{"compound": "double perovskite OsScCa2O6", "system": "at 300 K", "method": "r2SCAN", "frequency below which heat is carried in 100 nm grains (50%) [cm-1]": 87, "frequency below which heat is carried in 100 nm grains (90%) [cm-1]": 203}
{"compound": "Zn2MoO7Se", "space_group": "P21", "method": "r2SCAN", "electrons per atom (filled shells, Zn 3d)": 9.9, "band centre from the valence band top (filled shells, Zn 3d) [eV]": -3.93, "electrons per atom (filled shells, Mo 4d)": 3.4, "band centre from the valence band top (filled shells, Mo 4d) [eV]": -3.66, "electrons per atom (filled shells, Se 4p)": 2.1, "band centre from the valence band top (filled shells, Se 4p) [eV]": -4.64}
{"compound": "AmBi2O4I", "space_group": "P4/mmm", "method": "r2SCAN", "electrons per atom (filled shells, Bi 6s)": 1.7, "band centre from the valence band top (filled shells, Bi 6s) [eV]": -10.08, "electrons per atom (filled shells, Bi 6p)": 1.5, "band centre from the valence band top (filled shells, Bi 6p) [eV]": -5.11, "electrons per atom (filled shells, Am 6d)": 1.1, "band centre from the valence band top (filled shells, Am 6d) [eV]": -4.73}
{"compound": "RbTbZnTe3 (rubidium terbium zinc telluride)", "space_group": "Cmcm", "method": "r2SCAN+rVV10", "mean electron mass [electron masses]": 0.51}
{"compound": "TlSmW2O8 (thallium samarium tungsten oxide)", "space_group": "C2/c", "system": "at 300 K", "method": "r2SCAN", "cubic forces at classical thermal displacements percent of harmonic": 14, "four phonon percent of heat carrying phonons scattering": 10, "tunnelling percent of conductivity": 16}
{"compound": "ErVB4 (erbium vanadium boride)", "space_group": "Pbam", "method": "r2SCAN", "electrons per atom (filled shells, Er 5d)": 2.1, "band centre from the Fermi level (filled shells, Er 5d) [eV]": -3.73, "electrons per atom (filled shells, V 3d)": 3.8, "band centre from the Fermi level (filled shells, V 3d) [eV]": -2.27, "electrons per atom (filled shells, B 2p)": 2.5, "band centre from the Fermi level (filled shells, B 2p) [eV]": -4.18}
{"compound": "Li2CN2", "space_group": "I4/mmm", "method": "AM05", "hole mass (harmonic mean over directions) [m_e]": 1.144}
{"compound": "NaTlMnBr6 (sodium thallium manganese bromide)", "space_group": "P312", "method": "r2SCAN+U+rVV10", "energy above hull [meV/atom]": 68, "density [g/cm³]": 4.97, "formation energy with spin-orbit coupling [eV/atom]": -0.997}